Computed values

| compound | symmetry | system | method | remark | result |
|---|---|---|---|---|---|
| K3FeAs2 | Ibam, No. 72 | - | HSE06 | - | computed band gap 1.2 eV |
| NaSi2N3 | P3_1, No. 144 | - | r2SCAN | - | net magnetic moment 0.0 μB/atom |
| Sr7Mg16GaO24 | Fmm2 | - | r2SCAN | - | shear modulus 66 GPa; Young's modulus 167 GPa |
| Ag6SiO4(SO4) | I4_1/amd, No. 141 | valence-band holes | r2SCAN + spin-orbit coupling | The undoped crystal's own electrons and holes change the coefficient by 10 μV/K or more up to 10¹⁹ per cm³ at 300 K, up to 10²⁰ at 600 K and up to 10²⁰ at 900 K, and the second set's often at heavier doping and lower temperature too. Those values, of which some even have their sign reversed, hang on the gap, and on giving electrons and holes the same relaxation time. r2SCAN usually makes a gap too narrow. HSE06 gives these bands a gap of 0.90 eV | highest power factor over relaxation time (300 K) 4.4 ×10¹⁰ W/(m K² s); highest power factor over relaxation time (600 K) 8.3 ×10¹⁰ W/(m K² s); highest power factor over relaxation time (900 K) 7.4 ×10¹⁰ W/(m K² s) |
| RbTlCaF4 | I4mm, No. 107 | - | r2SCAN | - | electron density of states mass 3.4 m_e; effective density of conduction states at 300 K 1.6e+20 per cm³; distance to the next conduction band 1.79 eV; hole mass 1.9 m_e; hole density of states mass 6.0 m_e; effective density of valence states at 300 K 3.7e+20 per cm³ |
| C15H12N2O2S | P2_1, No. 4 | - | r2SCAN+rVV10 | - | hole mass (along b) 19 m_e |
| LaRh3B2 | P6/mmm, No. 191 | - | r2SCAN | - | bulk modulus 210 GPa |
| Ca5Sb2Te2 | Cmce, No. 64 | - | r2SCAN+rVV10 | - | field gradient Vzz (Sb) -4.28 ×10²¹ V/m²; field gradient's asymmetry (Sb) 0.36; quadrupole coupling size (Sb) 56.2 MHz; highest NQR line (Sb) 16.5 MHz; field gradient Vzz (Te) 3.32 ×10²¹ V/m²; field gradient's asymmetry (Te) 0.13 |
| Zn8SeTe7 | Cm | neutral Te vacancy (site 4 of 5), 32-atom cell | DD-RSH-CAM | - | computed widest gap near the Fermi level 2.054 eV; computed gap between filled and empty levels 2.054 eV |
| Sr2Co(BO3)2 | C2/m, No. 12 | - | r2SCAN+U | - | energy above hull 0.0 meV/atom; density 4.65 g/cm³ |
| Sn4GeSi3 | R3m | - | HISS | - | elastic constant C44 36.32 GPa; Poisson's ratio (Hill average) 0.237; Vickers hardness (empirical estimate) 5.961 GPa; longitudinal speed of sound in a polycrystal 4.863 km/s; transverse speed of sound in a polycrystal 2.854 km/s; elastic Debye temperature 313.8 K |
| Mg2TiSiN4 | Pmn2_1, No. 31 | - | HSE06 | - | volume 11 Å³/atom |
| KVCl6 | I-4 | - | HSE06 | - | computed band gap 1.9 eV |
| TiNi5Sb | P4/mmm, No. 123 | - | r2SCAN | - | unscreened plasma energy of free electrons 2.36 eV; least unscreened plasma energy over polarisations 2.06 eV; lowest plasmon 14.72 eV; plasmonic quality −ε1/ε2 at 633 nm 0.44; sunlight absorbed by an opaque piece 35 %; daylight through a 10 nm film 16 % |
| HfO2 glass | - | Cd_Hf center, site average | HSE06 | this method failed its lab check; a learned potential made the glass | transition level above valence band (0/-1) 1.93 eV; transition level below conduction band (0/-1) 3.68 eV; transition level above valence band (-1/-2) 1.26 eV; transition level below conduction band (-1/-2) 4.36 eV; transition level above valence band (0/-2) 1.59 eV; transition level below conduction band (0/-2) 4.02 eV |
| HfNiPtAl | F-43m, No. 216 | - | r2SCAN | - | density 12.5 g/cm³ |
| AlAsO3 | R-3, No. 148 | - | r2SCAN+D4 | - | exfoliation energy 14.7 meV/Å²; depth of a free layer's highest filled level below the vacuum's 6.14 eV; net moment of a free layer 0 μB per nm²; computed excess of a free layer's least direct gap over its band gap 0.44 eV; computed excess of a free layer's band gap over the crystal's 0.97 eV |
| C14H12CoF2O6 | P21/c | - | r2SCAN+rVV10 | - | magnetisation 0.10 T |
| HfAlZrON glass (29.7 at.% Hf, 5.6 at.% Al, 1.9 at.% Zr, 45.9 at.% O and 17 at.% N) | - | - | r2SCAN+rVV10 | a learned potential made the glass | density 8.924 g/cm³; Young's modulus 159.192 GPa; mean coordination of the cations 5.907; mean bond length 2.094 Å; formation energy -3.070 eV/atom |
| MgAlBO4 | P1, No. 1 | - | r2SCAN | - | shear modulus 122 GPa; Young's modulus 300 GPa |
| CaGeO3 wollastonite | - | - | r2SCAN | - | band gap's slope at 300 K -1.19 meV/K; band gap's zero point shift -663 meV; band gap's shift at 300 K -868 meV; band gap's change from 0 to 300 K -205 meV; mean electronic permittivity 3.00 |
| Cs2UO4 | I4/mmm, No. 139 | - | r2SCAN shifted to the HSE06 gap | - | refractive index at long wavelengths 1.89; electronic permittivity 3.58; refractive index at 589 nm 1.94; birefringence at long wavelengths 0.021; birefringence at 589 nm 0.005; Abbe number 28 |
| Ba2SrTeO6 | R-3 | O vacancy | r2SCAN with HSE06 band edges | further charges may be stable | transition level above valence band (+2/0) 2.54 eV; transition level below conduction band (+2/0) 2.74 eV |
| beta-SnF2 | P212121 | - | r2SCAN | signs depend on the cell's orientation | Pockels coefficient (r41) 1.00 pm/V; Pockels coefficient (r63) -0.65 pm/V; Pockels coefficient (r52) -0.63 pm/V |
| Rb2CaSnBr6 | P2_1/c, No. 14 | 119Sn Mössbauer spectrum | r2SCAN+rVV10 | - | isomer shift against CaSnO3 or SnO2 (Sn) 4.25 mm/s; quadrupole splitting (Sn) -0.09 mm/s; field gradient Vzz (Sn) 1.08 ×10²¹ V/m²; field gradient's asymmetry (Sn) 0.44 |
| Bi3SbSe2Te4 | Pm, No. 6 | +1% (010) biaxial strain | r2SCAN50 | - | computed smallest direct gap 2.289 eV |
| Hf3Zr3In2 | Pmmm, No. 47 | - | r2SCAN | - | states at the Fermi level 0.75 per eV per atom |
| AlB2-type CrB2 | P6/mmm, No. 191 | - | r2SCAN | - | absorption of a small sphere in water (400 to 700 nm) 15 μm²/μm³; absorption of a small sphere in water (700 to 1350 nm) 5.0 μm²/μm³ |
| SrInO2(NO2) | P1, No. 1 | - | r2SCAN | - | computed band gap 1.5 eV |
| Ba3SrRu4O12 | Pm | Sc substituting for Ba (site 2 of 3), 1 in 6 | PBEsol | - | lattice constant a 5.571 Å; lattice constant b 7.884 Å; lattice constant c 5.607 Å; change in volume per atom -1.035 % |
| Y2PSe | I4_1/amd, No. 141 | - | r2SCAN | - | formation energy -2.0 eV/atom |
| PdPt2Sn4 | R-3m, No. 166 | - | r2SCAN | - | resistivity times mean free path along worst axis 26.0 ×10⁻¹⁶ Ω m² |